Ho2 I2 Si1 (space group R-3m) by r2SCAN+rVV10 → shortest Ho–Si distance 2.86 Å, shortest Ho–I distance 3.12 Å
BaAg2O3 (barium silver oxide) (space group Pmmn) by r²SCAN → shortest Ag–O distance 2.08 Å, shortest Ba–O distance 2.64 Å
Na3LaU2S6 (sodium lanthanum uranium sulfide) (space group C2/m) by r²SCAN → shortest U–S distance 2.83 Å, shortest La–S distance 2.89 Å, shortest Na–S distance 2.93 Å
Li2BaAsP (space group I4mm) by r²SCAN → shortest As–P distance 2.41 Å, shortest Li–P distance 2.63 Å, shortest Ba–P distance 3.40 Å
TlPbRuCl6 (thallium lead ruthenium chloride) (space group P-31c) by r2SCAN+rVV10 → shortest Ru–Cl distance 2.37 Å, shortest Pb–Cl distance 2.89 Å, shortest Tl–Cl distance 3.11 Å
MgZn2O3 (magnesium zinc oxide) (space group Imm2) by r²SCAN → shortest Mg–O distance 1.96 Å, shortest Zn–O distance 1.97 Å
LaPd2Sn3 (space group Pbcm) by r²SCAN → shortest Pd–Sn distance 2.65 Å, shortest La–Pd distance 3.36 Å
B2 F8 Ra1 (space group C2/m) by r²SCAN → shortest B–F distance 1.39 Å, shortest Ra–F distance 2.78 Å
SrCu2AgSb2 (strontium copper silver antimonide) (space group P-3m1) by r²SCAN → shortest Cu–Sb distance 2.66 Å, shortest Cu–Ag distance 2.75 Å, shortest Sr–Sb distance 3.33 Å
Pb2ZrF8 (lead zirconium fluoride) (space group Pnma) by r²SCAN → shortest Zr–F distance 2.04 Å, shortest Pb–F distance 2.42 Å
intermetallic La2RuCu3Sn4 (space group P-4m2) by r²SCAN → shortest Cu–Sn distance 2.56 Å, shortest Ru–Sn distance 2.64 Å, shortest La–Sn distance 3.41 Å
intermetallic LaMgIn2 (space group Fm-3m) by r²SCAN → shortest La–In distance 3.27 Å, shortest Mg–In distance 3.27 Å
PdRhTe (palladium rhodium telluride) (space group Pnma) by r²SCAN → shortest Rh–Te distance 2.56 Å, shortest Pd–Te distance 2.64 Å
GaRhF6 (gallium rhodium fluoride) (space group C2/m) by r2SCAN+rVV10 → shortest Ga–F distance 1.88 Å, shortest Rh–F distance 1.97 Å
NiPd4 (space group I4/mmm) by r²SCAN → shortest Ni–Pd distance 2.57 Å, distance between nearest palladium atoms 2.75 Å
C10H12AgF4N2NbO3 (space group Cmme) by r2SCAN+rVV10 → shortest Nb–F distance 1.93 Å, shortest Ag–N distance 2.12 Å
BaSr6Ca (space group C2/m) by r²SCAN → distance between nearest strontium atoms 4.14 Å, shortest Sr–Ca distance 4.18 Å, distance between nearest barium atoms 4.31 Å
intermetallic Sr3Au4Ga4 (space group Immm) by r²SCAN → shortest Au–Ga distance 2.55 Å, shortest Sr–Au distance 3.34 Å, shortest Sr–Ga distance 3.41 Å
intermetallic Sc3Ga3Al (space group C2/m) by r²SCAN → shortest Ga–Al distance 2.49 Å, distance between nearest gallium atoms 2.50 Å, shortest Sc–Ga distance 2.84 Å
Ni5P2 (nickel phosphide) (space group Ibam) by r²SCAN → shortest Ni–P distance 2.18 Å
La5 Sb1 Te5 (space group C2/m) by r2SCAN+rVV10 → shortest La–Te distance 3.18 Å, shortest La–Sb distance 3.20 Å
Cs2PtSe2 (cesium platinum selenide) (space group Immm) by r2SCAN+rVV10 → shortest Pt–Se distance 2.50 Å, shortest Cs–Se distance 3.61 Å
K2CdSi (potassium cadmium silicide) (space group Cmcm) by r²SCAN → shortest Cd–Si distance 2.55 Å, distance between nearest potassium atoms 3.56 Å
Y2FeRuO7 (yttrium iron ruthenium oxide) (space group Imma) by r2SCAN+U → shortest Ru–O distance 1.93 Å, shortest Fe–O distance 2.00 Å, shortest Y–O distance 2.18 Å